Computed values

Cr₄Al₁₃Si₄ (F4̄3m)
functional: r2SCAN meta-GGA
isochoric heat capacity (50 K): 46 J/(mol K)
isochoric heat capacity (100 K): 200 J/(mol K)
isochoric heat capacity (200 K): 382 J/(mol K)
isochoric heat capacity (298 K): 449 J/(mol K)
isochoric heat capacity (600 K): 504 J/(mol K)
isochoric heat capacity (1000 K): 517 J/(mol K)

RbVF₄·2H₂O (C2/c)
functional: r2SCAN+U
vibrational entropy (50 K): 30 J/(mol K)
vibrational entropy (100 K): 78 J/(mol K)
vibrational entropy (200 K): 164 J/(mol K)
vibrational entropy (298 K): 232 J/(mol K)
vibrational entropy (600 K): 380 J/(mol K)
vibrational entropy (1000 K): 506 J/(mol K)

Y₆FeGa₂ (P6̄2m)
functional: r2SCAN meta-GGA
energy above hull: 72 meV/atom
cohesive energy: 4.19 eV/atom
states at Fermi level: 0.78 per eV per atom
unenhanced Sommerfeld coefficient: 16.56 mJ/(mol K²)
density: 5.18 g/cm³

La₄Ni₃Zn (Pmm2)
functional: r2SCAN meta-GGA
energy above hull: 21 meV/atom
cohesive energy: 4.16 eV/atom
states at Fermi level: 0.90 per eV per atom
unenhanced Sommerfeld coefficient: 16.88 mJ/(mol K²)
density: 6.90 g/cm³

LaFe₅Ga₇ (Imm2)
functional: r2SCAN meta-GGA
energy above hull: 53 meV/atom
cohesive energy: 3.86 eV/atom
states at Fermi level: 0.47 per eV per atom
unenhanced Sommerfeld coefficient: 14.3 mJ/(mol K²)
density: 7.59 g/cm³

inverse Heusler Fe₂RuGe
functional: r2SCAN meta-GGA
energy above hull: 57 meV/atom
cohesive energy: 4.99 eV/atom
states at Fermi level: 0.57 per eV per atom
unenhanced Sommerfeld coefficient: 5.36 mJ/(mol K²)
density: 9.39 g/cm³

ScAuO₂ (R3̄m)
functional: PET-OMAD-S (machine-learned potential)
lowest optical phonon at the zone centre (negative if imaginary): 103.9 cm⁻¹
mean linear thermal expansion coefficient at 300 K: 6.359 10⁻⁶/K
thermal expansion coefficient across the c axis at 300 K: 9.403 10⁻⁶/K
thermal expansion coefficient along the c axis at 300 K: 0.269 10⁻⁶/K
mean Grüneisen parameter at 300 K: 1.083
heat capacity at constant pressure at 300 K: 80.84 J/(mol K)

ThPb (I4₁/amd)
functional: r2SCAN meta-GGA
energy above hull: 131 meV/atom
cohesive energy: 4.73 eV/atom
states at Fermi level: 0.86 per eV per atom
unenhanced Sommerfeld coefficient: 4.04 mJ/(mol K²)
density: 11.85 g/cm³
formation energy with spin-orbit coupling: -0.380 eV/atom
lab value: density = 12.51 g/cm³ (tetragonal, related to α-ThSi2, X-ray density, X-ray powder diffraction)

inverse trirutile Cr₂TeO₆
functional: r2SCAN+U, quasi-harmonic to first order, at constant pressure, with the electrons' part, if any
heat capacity at constant pressure at 300 K by r2SCAN+U: 157.5 J/(mol K)

AgIn₂S₄ (Fd3̄m)
functional: r2SCAN meta-GGA
energy above hull: 96 meV/atom
cohesive energy: 3.30 eV/atom
states at Fermi level: 0.99 per eV per atom
unenhanced Sommerfeld coefficient: 16.38 mJ/(mol K²)
density: 4.89 g/cm³

Ba2CaAg2S4 (C2/m)
functional: r2SCAN+rVV10
vibrational entropy (50 K): 50.4 J/(mol K)
vibrational entropy (100 K): 132.3 J/(mol K)
vibrational entropy (200 K): 258.3 J/(mol K)
vibrational entropy (298 K): 341.1 J/(mol K)
vibrational entropy (600 K): 494.1 J/(mol K)
vibrational entropy (1000 K): 607.5 J/(mol K)

LaYRu2Ga2 (P-3m1)
functional: r2SCAN meta-GGA
energy above hull: 116 meV/atom
cohesive energy: 4.88 eV/atom
states at Fermi level: 0.61 per eV per atom
unenhanced Sommerfeld coefficient: 8.58 mJ/(mol K²)
density: 7.53 g/cm³

NiPd₆Sn (P4/mmm)
functional: r2SCAN meta-GGA
energy above hull: 64 meV/atom
cohesive energy: 4.27 eV/atom
states at Fermi level: 0.90 per eV per atom
unenhanced Sommerfeld coefficient: 16.96 mJ/(mol K²)
density: 11.22 g/cm³
formation energy with spin-orbit coupling: -0.204 eV/atom

Sr2Mg6Zn3 (P-62m)
functional: r2SCAN meta-GGA
energy above hull: 77 meV/atom
cohesive energy: 1.73 eV/atom
states at Fermi level: 0.66 per eV per atom
unenhanced Sommerfeld coefficient: 17.2 mJ/(mol K²)
density: 3.04 g/cm³

Sn₂TaNbTe₄ (P6̄m2)
functional: r2SCAN+rVV10
energy above hull: 112 meV/atom
cohesive energy: 4.29 eV/atom
states at Fermi level: 0.49 per eV per atom
unenhanced Sommerfeld coefficient: 9.28 mJ/(mol K²)
density: 7.57 g/cm³
formation energy with spin-orbit coupling: -0.275 eV/atom

AgIn₃Bi (P2₁/m)
functional: r2SCAN+rVV10
energy above hull: 91 meV/atom
cohesive energy: 2.69 eV/atom
states at Fermi level: 0.40 per eV per atom
unenhanced Sommerfeld coefficient: 4.75 mJ/(mol K²)
density: 8.66 g/cm³
formation energy with spin-orbit coupling: 0.038 eV/atom

HfTiVN4 (Cmc21)
functional: PBEsol+DMFT
electronic heat capacity coefficient γ: 5.873 mJ/(mol K²)

La₂NiSb (Pnma)
functional: r2SCAN+rVV10
energy above hull: 0.0 meV/atom
cohesive energy: 4.95 eV/atom
states at Fermi level: 0.29 per eV per atom
unenhanced Sommerfeld coefficient: 2.72 mJ/(mol K²)
density: 6.90 g/cm³
formation energy with spin-orbit coupling: -0.915 eV/atom

TaNi5Rh2 (Pbam)
functional: r2SCAN meta-GGA
energy above hull: 89 meV/atom
cohesive energy: 5.45 eV/atom
states at Fermi level: 0.68 per eV per atom
unenhanced Sommerfeld coefficient: 12.88 mJ/(mol K²)
density: 11.51 g/cm³
formation energy with spin-orbit coupling: -0.190 eV/atom

Y₆PdTe₂ (Pnma)
functional: r2SCAN+rVV10
cohesive energy: 4.88 eV/atom
states at Fermi level: 0.64 per eV per atom
unenhanced Sommerfeld coefficient: 13.50 mJ/(mol K²)
density: 5.86 g/cm³
formation energy with spin-orbit coupling: -0.928 eV/atom

anti-Ruddlesden–Popper Ca₄As₂O (I4/mmm)
functional: r2SCAN meta-GGA
entropy at 298.15 K: 224.98 J/(mol K)

Ti2Zn17 (R-3m)
functional: r2SCAN meta-GGA
energy above hull: 38 meV/atom
cohesive energy: 1.88 eV/atom
states at Fermi level: 0.32 per eV per atom
unenhanced Sommerfeld coefficient: 14.4 mJ/(mol K²)
density: 7.33 g/cm³

SrAg₂GeSe₂S₂ (C2)
functional: r2SCAN meta-GGA
vibrational entropy (50 K): 64.0 J/(mol K)
vibrational entropy (100 K): 143.2 J/(mol K)
vibrational entropy (200 K): 254.4 J/(mol K)
vibrational entropy (298 K): 328.0 J/(mol K)
vibrational entropy (600 K): 463.2 J/(mol K)
vibrational entropy (1000 K): 564.0 J/(mol K)

Ba₂CaIrO₆ (Fm3̄m)
functional: r2SCAN meta-GGA
isochoric heat capacity (50 K): 55 J/(mol K)
isochoric heat capacity (100 K): 108 J/(mol K)
isochoric heat capacity (200 K): 172 J/(mol K)
isochoric heat capacity (298 K): 203 J/(mol K)
isochoric heat capacity (600 K): 235 J/(mol K)
isochoric heat capacity (1000 K): 244 J/(mol K)